[r²SCAN] LiPoO2Br in P21/m, (010) surface, 8.2 Å film: average nearest-neighbor distance = 2.083 Å, film thickness (nucleus to nucleus) = 6.333 Å, shortest interatomic distance = 1.887 Å
[r²SCAN+rVV10] P6/mmm YCu5(10-10) on Pnna BiTaO4(100) (remark: this method failed a lab check: work of separation): interface separation energy = 2.60 J m⁻²